DFT results

Task: estimate the r2SCAN+rVV10 result for TaRuHfO7 (P21/c).
Answer: volume 11.7 Å³ per atom

Task: estimate the r2SCAN+rVV10 result for GeAsP (C2) (at a temperature of 300 K).
Answer: median speed (heat carriers along the worst direction) 1.1 km/s and median lifetime (heat carriers along the worst direction) 66 ps

Q: What does r2SCAN meta-GGA give for HfRh2Ba3O9 (P-3m1) (at a temperature of 300 K) (remark: metallic, and in good metals electrons carry most of the heat; the lattice part leaves out scattering by electrons, so may be too high)?
A: The lattice thermal conductivity is 4.3 W/(m K), the isotopically pure lattice thermal conductivity is 4.3 W/(m K), the lattice thermal conductivity in 100 nm grains is 3.0 W/(m K), the lattice thermal diffusivity is 1.6 mm²/s, the isochoric heat capacity is 2.59 MJ/(m³ K) and the heat capacity weighted anharmonic linewidth percent of frequency is 3.5.

Q: What does r2SCAN meta-GGA give for VRu2Ge (P4/mmm)?
A: The absorption of a small sphere in water (400 to 700 nm) is 7.5 μm²/μm³ and the absorption of a small sphere in water (700 to 1350 nm) is 2.3 μm²/μm³.

Q: What does TASK give for BiSn2SbTe5 (P1)?
A: The reflectance at 589 nm is 56.91 %, the refractive index at 589 nm is 4.158, the extinction coefficient at 589 nm is 3.463, the refractive index at 193 nm is 0.925 and the extinction coefficient at 193 nm is 1.261.

Task: estimate the r2SCAN meta-GGA result for Sn3Zn6Ca2 (P-62m) (remark: metallic, and in good metals electrons carry most of the heat).
Answer: bulk over shear modulus 2.16, longitudinal sound speed 3.87 km/s, transverse sound speed 2.07 km/s, mean sound speed 2.31 km/s, Debye temperature 247 K and minimum lattice thermal conductivity 0.57 W/(m K)

Task: estimate the r2SCAN meta-GGA result for Ni12Nb2P7 (P-6).
Answer: mean interband ε2 from 800 to 2500 nm 43

Q: What does r2SCAN + spin-orbit coupling give for CuTiTe2 (P21/m)?
A: The spin magnetisation is 0.13 T.

Task: estimate the SCAN result for post-titanite CaGe2O5 (remark: doubtful: it includes the strain energy of another functional's geometry).
Answer: formation energy -2.33 eV per atom

Task: estimate the r2SCAN+rVV10 with HSE06 band edges result for a film of hexagonal NiSb (10-10) on hexagonal BeO (10-10) (remark: this method failed a lab check: a barrier's change between two metals on one substrate).
Answer: electron barrier 5.80 eV and hole barrier 3.80 eV

Task: estimate the r2SCAN meta-GGA result for RuSbO4 (I41md) (at a temperature of 600 K).
Answer: frequency below which heat is carried (50%) 97 cm-1 and frequency below which heat is carried (90%) 221 cm-1

Task: estimate the HSE06 hybrid DFT result for Na2MnSe3 (C2/m).
Answer: calculated least direct gap 1.04 eV

Task: estimate the HSE06 hybrid DFT result for C13H12ClN3O3 (Cc).
Answer: calculated least direct gap 3.47 eV and calculated band gap with spin-orbit coupling 3.30 eV

Task: estimate the r2SCAN meta-GGA result for a dilute Cu solute in Co7Al (Fm-3m).
Answer: heat of solution of Cu 0.29 eV, heat of solution of Cu at saturation 0.29 eV, change of volume by one atom of Cu -1.3 Å³ and excess of the heat at saturation over that from the element 0.00 eV

Task: estimate the r2SCAN meta-GGA result for GaZn3Mg2(11-22) surface (P63/mmc).
Answer: surface energy 0.83 J/m²

Task: estimate the r2SCAN+U result for VMg2O3(10-12) surface (P-3m1) (outermost layer VMg2O3, subsurface VMg2O3).
Answer: moment within spheres of topmost atoms (V) 2.20 μB

Q: What does r2SCAN + spin-orbit coupling give for AgBiCl4 (C2/c)?
A: The valence spin splitting is 0.00 meV, the valence spin splitting coefficient α is 0.00 eV Å, the conduction spin splitting is 0.00 meV and the conduction spin splitting coefficient α is 0.00 eV Å.

Q: What does r2SCAN meta-GGA give for YAu2Ga (P63/mmc)?
A: The states at the Fermi level is 0.47 per eV per atom.

Task: estimate the r2SCAN+rVV10 result for SnSrRbSe3 (Cmcm).
Answer: plasma frequency 2.51 eV, rms Fermi velocity 10.4 ×10⁵ m/s, resistivity times mean free path 81.4 ×10⁻¹⁶ Ω m², lowest plasma frequency 0.14 eV, highest plasma frequency 4.34 eV and resistivity times mean free path along best axis 27.2 ×10⁻¹⁶ Ω m²

Task: estimate the r2SCAN meta-GGA result for Mn3La4O12 (C2/m).
Answer: calculated band gap 2.34 eV

Task: estimate the PET-OMat-S (machine-learned potential) result for AlMo5 (Cmmm).
Answer: lowest optical phonon at the zone centre (negative if imaginary) 108.2 cm⁻¹

Q: What does r2SCAN+rVV10 give for GaBeRbBr4 (P21/m)?
A: The energy above hull is 47 meV/atom, the cohesive energy is 3.19 eV/atom and the density is 3.93 g/cm³.

Task: estimate the r2SCAN meta-GGA result for Al2AuCa (Cmcm).
Answer: shear modulus 46.3 GPa, Young's modulus 114 GPa, Poisson ratio 0.23, density 6.01 g/cm³, hydrostatic bulk modulus 67.1 GPa and universal anisotropy index 0.76

Q: What does r2SCAN+U+rVV10 give for CuC2H3PO3·H2O (P21/c) (remark: the magnetic order is undecided)?
A: The magnetic moment is 0.00 μB per atom.